DFT results

With r2SCAN shifted to the HSE06 gap, we obtain for FGeO4P in Pnma a refractive index along the a axis at 589 nm of 1.63, an index of refraction for b-polarized light (589 nm) of 1.67 and a n (E ∥ c, λ = 589 nm) of 1.66.
Calculations on α-NiS (-0.75% equibiaxial strain in (0001)) with DFT (r2SCAN) (remark: doubtful) yield a Fermi-surface average of v_F of 3.485 10⁵ m/s.
With DFT (r2SCAN), we obtain for the neutral Fe vacancy (VFe) in WFe4Pt5 intermetallic in P4/mmm (2g site at (0, 0, 0.4), under Fe-rich conditions) a defect formation enthalpy ΔH_f of 1.4 eV.
Calculations on TiFe5Al4 intermetallic in P4/mmm with r2SCAN+SOC yield a magnetocrystalline anisotropy constant of 0.85 MJ/m³ and a magnetocrystalline anisotropy energy of 0.22 meV per magnetic atom.
Calculations on a (11-20) slab of BaAg3Cd2 intermetallic in P6/mmm with DFT (r2SCAN) yield a surface formation energy of 0.7 J/m2.
Calculations on Mn3Co20B6 (manganese cobalt boride) in Fm-3m with DFT (r2SCAN) (remark: metallic, and in good metals electrons carry most of the heat) yield a Wiedemann–Franz estimate of the electron thermal conductivity in PBEsol at room temperature of 5.2 W/m-K, a bulk/shear modulus ratio of 1.87, a v_l of 6.46 km/s, a transverse sound velocity of 3.61 km/s, an average sound speed v_avg of 4.01 km/s, a Debye temp. of 559 K and a κ_L,min of 1.7 W/m-K.
With r2SCAN+rVV10, we obtain for AsCaLaTe in R3m a net magnetization of 0.0 μB per atom.
Calculations on the neutral Sb vacancy (VSb) in LaAuSb2 (lanthanum gold antimonide) in P4/nmm with DFT (r2SCAN) yield a total magnetic moment difference (cell with one vacancy minus perfect cell) of 0.00 μ_B.
With HSE06+SOC, we obtain for electrons in Sr2CaMoO6 (strontium calcium molybdenum oxide) in Fm-3m a Seebeck coefficient S at room temperature and doping concentration 1e+18 cm⁻³ of -620 uV/K, a Seebeck coefficient S at room temperature and doping concentration 1e+19 cm⁻³ of -423 uV/K, a Seebeck coefficient S at room temperature and doping concentration 1e+20 cm⁻³ of -231 uV/K and a Seebeck coefficient S at room temperature and doping concentration 1e+21 cm⁻³ of -83 uV/K.
Calculations on TlPt2Se3 in P-3m1 with r2SCAN+SOC (remark: The undoped crystal's own electrons and holes change the coefficient by 10 μV/K or more up to 10¹⁸ per cm³ at 600 K and up to 10¹⁹ at 900 K, and the second set's often at heavier doping and lower temperature too. Those values hang on the gap, and on giving electrons and holes the same relaxation time. r2SCAN usually makes a gap too narrow. HSE06 gives these bands a gap of 0.92 eV) yield an undoped electrical conductivity over relaxation time at 600 K of 0.022 ×10¹⁸ per Ω m s and an undoped electrical conductivity over relaxation time at 900 K of 0.36 ×10¹⁸ per Ω m s.
With r2SCAN+D3(BJ), we obtain for In2TeS4 in C2/m (-1.5% biaxial strain in the (001) plane) a wavenumber of the lowest-lying optical phonon at the Brillouin zone centre (negative if imaginary) of -43.63 cm^-1.
With r2SCAN+rVV10, we obtain for TaF5 (tantalum fluoride) in Cc an average Bader volume of Ta of 9.1 Å3 and an average Bader volume of F of 14.0 Å3.